DFT results

We ran SevenNet-0 (machine-learned potential) on Au8Ni3 (C2/m) and found that its volume of the conventional unit cell (Z = 2) is 359.4 Å³. We ran r2SCAN meta-GGA on InAg6Ba2 (P-3m1) and found that its volume of the conventional unit cell is 224.6 Å³, its number of atoms in the cell is 9 and its volume per atom is 24.96 Å³. We ran r2SCAN meta-GGA on Rb2Ge2O3 (I213) and found that its volume of the conventional unit cell is 568.7 Å³, its number of formula units Z is 4 and its volume per atom is 20.31 Å³. We ran PET-OMat-S (machine-learned potential) on NiSiSe (Pca21) and found that its volume of the conventional unit cell (12 atoms) is 186.0 Å³ and its volume per atom is 15.50 Å³. We ran DFT (PBEsol) on Cd2ZnS3 (C2) and found that its volume of the conventional unit cell (Z = 4) is 543.8 Å³. When NbGaO4 (C2/m) is calculated with CHGNet 0.3.0 (machine-learned potential), the volume of the conventional unit cell is 312.7 Å³ and the number of atoms in the cell is 24. We ran PET-MAD-S 1.6 (machine-learned potential) on SnSi3Ge4 (Cm) and found that its volume of the conventional unit cell is 369.8 Å³ and its number of formula units Z is 2. When CsKMn2F8 (P4/n) is calculated with PBE+U, the volume of the conventional unit cell (24 atoms) is 392.6 Å³.